- Ga2ScAlO6 [P1]: SevenNet-0 (machine-learned potential) cell volume V 223.3 Å³, number of atoms in the cell 20
- LiAl2SbO6 [R-3]: r2SCAN volume of the unit cell (hexagonal axes, 60 atoms) 562.2 Å³
- Rb2Cd(SeO3)2 [R-3m]: HSE06 volume of the unit cell (hexagonal axes) 576.2 Å³, number of formula units Z 3
- PdPtBe4 [F-43m]: r2SCAN unit cell volume 241.7 Å³, number of atoms in the cell 24
- Ti2Pt2GeSi [P-4m2]: LDA conventional cell volume 100.1 Å³, number of atoms in the cell 6
- NbPt2Co [P4/mmm]: r2SCAN unit cell volume 57.66 Å³, number of atoms in the cell 4
- orthorhombic NdFeO3: r2SCAN+U unit cell volume (20 atoms) 238.8 Å³
- FeNi4 [I4/m]: MACE-MPA-0 (machine-learned potential) unit cell volume (10 atoms) 111.2 Å³